- CaIrGe$_{2}$Si (I4mm): r2SCAN meta-GGA interband ε2 (0.5 eV) 32, interband ε2 (0.75 eV) 44, interband ε2 (1 eV) 29, interband ε2 (1.25 eV) 37, interband ε2 (1.5 eV) 45, interband ε2 (2 eV) 16
- FeRu$_{2}$Al$_{3}$ (P4/mmm): r2SCAN meta-GGA interband ε2 (0.5 eV) 39, interband ε2 (0.75 eV) 33, interband ε2 (1 eV) 32, interband ε2 (1.25 eV) 23, interband ε2 (1.5 eV) 19, interband ε2 (2 eV) 17
- La4AgSe2S (P2/m): r2SCAN+rVV10 interband ε2 (3 eV) 6.4, interband ε2 (5 eV) 5.5
- TiNiSi-type LaPtSn (Pnma): r2SCAN meta-GGA interband ε2 (3 eV) 11, interband ε2 (5 eV) 9.6
- LaNiAl4 (Pmma): r2SCAN meta-GGA interband ε2 (3 eV) 17, interband ε2 (5 eV) 8.1
- ThBiSb (P4/nmm): r2SCAN+rVV10 interband ε2 (3 eV) 18, interband ε2 (5 eV) 11
- ScZnSb$_{2}$ (Cm): r2SCAN meta-GGA interband ε2 (0.5 eV) 47, interband ε2 (0.75 eV) 37, interband ε2 (1 eV) 31, interband ε2 (1.25 eV) 26, interband ε2 (1.5 eV) 22, interband ε2 (2 eV) 22
- ScCuZn$_{3}$ (P2$_{1}$/m): r2SCAN meta-GGA interband ε2 (0.5 eV) 77, interband ε2 (0.75 eV) 49, interband ε2 (1 eV) 43, interband ε2 (1.25 eV) 34, interband ε2 (1.5 eV) 25, interband ε2 (2 eV) 14
- SnBiAs (C2/m): r2SCAN+rVV10 interband ε2 (0.5 eV) 43, interband ε2 (0.75 eV) 39, interband ε2 (1 eV) 28, interband ε2 (1.25 eV) 16, interband ε2 (1.5 eV) 15, interband ε2 (2 eV) 22
- Y3IrGa3Si2 (P-62m): r2SCAN meta-GGA interband ε2 (0.5 eV) 26, interband ε2 (0.75 eV) 8.6, interband ε2 (1 eV) 7.8, interband ε2 (1.25 eV) 14, interband ε2 (1.5 eV) 17, interband ε2 (2 eV) 23
- YMgIr$_{2}$Ga$_{2}$ (P$\bar{3}$m1): r2SCAN meta-GGA interband ε2 (3 eV) 12, interband ε2 (5 eV) 7.3
- MgAg$_{2}$ZnAl (P3m1): r2SCAN meta-GGA interband ε2 (0.5 eV) 10, interband ε2 (0.75 eV) 22, interband ε2 (1 eV) 13, interband ε2 (1.25 eV) 9.4, interband ε2 (1.5 eV) 5.9, interband ε2 (2 eV) 17
- Sr2ZnSn3 (Cm): r2SCAN meta-GGA interband ε2 (0.5 eV) 9.7, interband ε2 (0.75 eV) 9.9, interband ε2 (1 eV) 25, interband ε2 (1.25 eV) 25, interband ε2 (1.5 eV) 15, interband ε2 (2 eV) 18
- Nb$_{6}$NiRu$_{5}$ (C2/m): r2SCAN meta-GGA interband ε2 (3 eV) 28, interband ε2 (5 eV) 15
- PdGa$_{3}$ (Cmcm): r2SCAN meta-GGA interband ε2 (3 eV) 16, interband ε2 (5 eV) 6.6
- Ba$_{2}$NiSi$_{3}$ (Fmmm): r2SCAN meta-GGA interband ε2 (0.5 eV) 47, interband ε2 (0.75 eV) 34, interband ε2 (1 eV) 21, interband ε2 (1.25 eV) 13, interband ε2 (1.5 eV) 8.5, interband ε2 (2 eV) 7.3
- CaInBi$_{4}$ (Cmcm): r2SCAN+rVV10 interband ε2 (0.5 eV) 127, interband ε2 (0.75 eV) 84, interband ε2 (1 eV) 54, interband ε2 (1.25 eV) 41, interband ε2 (1.5 eV) 25, interband ε2 (2 eV) 13
- Ca$_{2}$MgCu$_{3}$ (R$\bar{3}$m): r2SCAN meta-GGA interband ε2 (0.5 eV) 125, interband ε2 (0.75 eV) 78, interband ε2 (1 eV) 26, interband ε2 (1.25 eV) 18, interband ε2 (1.5 eV) 9.7, interband ε2 (2 eV) 4.9
- Ca$_{6}$In$_{5}$Ga (Cmmm): r2SCAN meta-GGA interband ε2 (0.5 eV) 6.5, interband ε2 (0.75 eV) 9.6, interband ε2 (1 eV) 12, interband ε2 (1.25 eV) 16, interband ε2 (1.5 eV) 20, interband ε2 (2 eV) 10
- Ti$_{2}$BiAs (P6$_{3}$/mmc): r2SCAN meta-GGA interband ε2 (3 eV) 17, interband ε2 (5 eV) 9.6
- Sc$_{3}$TiC$_{2}$S$_{2}$ (P3m1): r2SCAN meta-GGA interband ε2 (0.5 eV) 3.9, interband ε2 (0.75 eV) 6.8, interband ε2 (1 eV) 0.64, interband ε2 (1.25 eV) 3.5, interband ε2 (1.5 eV) 6.4, interband ε2 (2 eV) 10
- ScZrSeS (R3m): r2SCAN meta-GGA interband ε2 (0.5 eV) 43, interband ε2 (0.75 eV) 29, interband ε2 (1 eV) 24, interband ε2 (1.25 eV) 23, interband ε2 (1.5 eV) 20, interband ε2 (2 eV) 17
- Zr6NbAu (I4/mmm): r2SCAN meta-GGA interband ε2 (3 eV) 15, interband ε2 (5 eV) 7.9
- RuAg$_{2}$Zn$_{5}$ (I4/mmm): r2SCAN meta-GGA interband ε2 (0.5 eV) 86, interband ε2 (0.75 eV) 33, interband ε2 (1 eV) 26, interband ε2 (1.25 eV) 22, interband ε2 (1.5 eV) 19, interband ε2 (2 eV) 16